r2SCAN meta-GGA gives zinc-blende GaAs (F-43m) a volume of the conventional unit cell of 182.0 Å³ and a number of atoms in the cell of 8.
HSE12s predicts that SrPtGaSn2 (Fmm2) has a unit cell volume (20 atoms) of 482.9 Å³ and a volume per atom of 24.15 Å³.
Stillinger-Weber (force field) predicts that Hg2ZnTeS2 (Imm2) has a unit cell volume of 312.0 Å³, a number of formula units Z of 2 and a volume per atom of 26.00 Å³.
MACE-MPA-0 (machine-learned potential) gives UPd2Ge2 (I4/mmm) (remark: not the ground state) a unit-cell volume (Z = 2) of 184.1 Å³.
r2SCAN meta-GGA gives IrGe₂ (Fm-3m) a conventional cell volume (Z = 4) of 207.1 Å³.
DFT (PBEsol) gives HP2-SiS2 (P21/c) a cell volume V (Z = 12) of 791.9 Å³.
SevenNet-l3i5 (machine-learned potential) gives Ru3Ni (Immm) (remark: doubtful: it relaxed to a cell whose proportions differ from the given one's by over 8%) a unit cell volume (8 atoms) of 105.1 Å³.
r2SCAN meta-GGA gives NbBi₂ (C2/m) a cell volume V (Z = 4) of 305.4 Å³.
vdW-DF3-opt1 gives HgGaCl4 (P-1) a cell volume V (Z = 2) of 312.2 Å³ and a volume per atom of 26.02 Å³.
PET-OMat-S (machine-learned potential) gives Ba₃B₂As₄ (P2₁2₁2₁) a unit cell volume of 1174 Å³ and a number of formula units Z of 4.
DFT (PBE) gives Pd₂GeSi (Pmn2₁) a cell volume V of 126.5 Å³ and a number of formula units Z of 2.
r2SCAN+rVV10 predicts that In2Se2S (Cm) has a unit cell volume of 522.2 Å³ and a number of atoms in the cell of 20.
PET-OMat-S (machine-learned potential) predicts that Sc2Li2Sn (P4/mbm) has a cell volume of 201.8 Å³, a number of atoms in the cell of 10 and a volume per atom of 20.18 Å³.
MACE-MPA-0 (machine-learned potential) gives PbMgSeTe (R3m) a volume of the unit cell (hexagonal axes, Z = 3) of 339.1 Å³ and a volume per atom of 28.26 Å³.
r2SCAN+rVV10 predicts that S₃O₈ (P1) has a cell volume (11 atoms) of 169.3 Å³ and a volume per atom of 15.39 Å³.
MS2 predicts that YScAlN3 (C2/m) has a volume of the unit cell (24 atoms) of 281.4 Å³.